DFT results

## BaCoO$_3$ (space group P2$_1$2$_1$2$_1$, No. 19)
DFT-r2SCAN results
unit cell volume (Z = 4): 335.8 Å³
volume per atom: 16.79 Å³

## BaSr2O3 (space group P-3m1)
r²SCAN-L results
unit cell volume: 110.8 Å³
number of atoms in the cell: 6

## NaH$_2$I (space group P2$_1$/m, No. 11)
HSE06+D3 results
unit cell volume (8 atoms): 189.3 Å³

## ThRu$_2$P$_2$ (space group I4/mmm, No. 139)
DFT-r2SCAN results
unit cell volume: 169.8 Å³
number of atoms in the cell: 10

## hcp Cu
PET-OMat-S (machine-learned potential) results
unit cell volume (2 atoms): 23.61 Å³

## Sr$_2$Ir$_4$GaSi$_3$ (space group P-4m2, No. 115)
DFT-r2SCAN results
unit cell volume: 178.2 Å³
number of atoms in the cell: 10

## Mg$_2$CdH$_6$ (space group Fm-3m, No. 225)
DFT-PBEsol results
unit cell volume: 327.2 Å³
number of atoms in the cell: 36

## Mn2Co4ZnIn (space group P4/mmm)
DFT (LDA) results
unit cell volume: 91.62 Å³
number of formula units Z: 1
volume per atom: 11.45 Å³

## LiScP$_2$O$_7$ (space group C2, No. 5)
DFT-r2SCAN results
unit cell volume: 248.2 Å³
number of atoms in the cell: 22

## VMoN2 (space group P-6m2)
PET-OMat-S (machine-learned potential) results
unit cell volume: 37.68 Å³
number of atoms in the cell: 4
volume per atom: 9.421 Å³

## InAlGaN3 (space group Pmn21)
DFT-HSE06 results
unit cell volume: 146.8 Å³
number of formula units Z: 2
volume per atom: 12.24 Å³

## HfNi$_2$Si$_2$ (space group I4/mmm, No. 139)
rSCAN results
unit cell volume (10 atoms): 133.1 Å³

## antifluorite Li$_2$Te
PET-OMAD-S+D3(BJ) (machine-learned potential) results
unit cell volume (Z = 4): 249.5 Å³

## NbGaF$_6$ (space group P312, No. 149)
DFT-PBEsol results
remark: doubtful
unit cell volume: 148.9 Å³
number of atoms in the cell: 8
volume per atom: 18.62 Å³

## LaAu2O4 (space group I41/a)
SevenNet-l3i5 (machine-learned potential) results
unit cell volume: 404.3 Å³
number of atoms in the cell: 28

## Au$_2$HgSnS$_2$Te$_2$ (space group Fmm2, No. 42)
PET-MAD-S 1.6 (machine-learned potential) results
unit cell volume: 910.6 Å³
number of atoms in the cell: 32

## CrB-type VB
DFT-PBEsol results
unit cell volume (Z = 4): 70.92 Å³

## HfTi$_3$N$_4$Br$_4$ (space group Pm, No. 6)
rVV10 results
unit cell volume: 206.2 Å³
number of formula units Z: 1
volume per atom: 17.19 Å³

## CaMgPd2 (space group P4/mmm)
DFT-r2SCAN results
unit cell volume (Z = 1): 74.08 Å³

## NiO (space group R-3m, No. 166)
PET-OMat-S (machine-learned potential) results
unit cell volume (hexagonal axes, 6 atoms): 56.58 Å³

## ScZrNi4B4C2 (space group P4mm)
DFT-r2SCAN results
unit cell volume (Z = 1): 120.7 Å³

## ScSb$_3$Te$_6$ (space group P2$_1$/m, No. 11)
r²SCAN+rVV10 results
unit cell volume (20 atoms): 670.8 Å³

## Ta$_4$BeSi$_3$As$_4$ (space group Pm, No. 6)
DFT-r2SCAN results
unit cell volume: 188.8 Å³
number of atoms in the cell: 12

## CaY$_5$Bi$_6$ (space group C2/m, No. 12)
r²SCAN+rVV10 results
unit cell volume (Z = 2): 757.2 Å³
volume per atom: 31.55 Å³

## scheelite LuNbO4 (space group I41/a)
DFT-r2SCAN results
unit cell volume: 286.5 Å³
number of atoms in the cell: 24

## Ca2MgTl4Al2 (space group C2/m)
DFT-r2SCAN results
unit cell volume (Z = 2): 457.6 Å³

## Mg2OSe (space group Pmmn)
DFT-r2SCAN results
unit cell volume (8 atoms): 120.6 Å³

## Ba2Au3Ga (space group Pmm2)
DFT-HSE06 results
unit cell volume: 171.7 Å³
number of formula units Z: 1

## InCrSnCl$_6$ (space group P312, No. 149)
r²SCAN+U+rVV10 results
unit cell volume: 258.3 Å³
number of formula units Z: 1

## K$_2$MgCl$_2$I$_2$ (space group I4/mmm, No. 139)
DFT-r2SCAN results
unit cell volume (Z = 2): 447.3 Å³

## AuNCO (space group Cmcm, No. 63)
DFT-r2SCAN results
remark: doubtful: two programs disagree under PBEsol
unit cell volume: 258.1 Å³
number of formula units Z: 4

## CsHO (space group Cmc2$_1$, No. 36)
r²SCAN+D3(BJ)-ATM results
unit cell volume: 218.4 Å³
number of atoms in the cell: 12